When DyCo4In [F-43m] is calculated with r2SCAN (remark: 4f moments left out), the total magnetic moment is 6.35 μB per formula unit.

When Ca2BN2F [#71] is calculated with r2SCAN, the total magnetic moment is 0.00 μB per formula unit.

When GaPO4 [#61] is calculated with HSE06, the total magnetic moment is 0.00 μB per formula unit.

We ran ωB97X on MnPb3O8 [#166] (remark: another spin order may be lower) and found that its total magnetic moment is 3.0 μB per formula unit.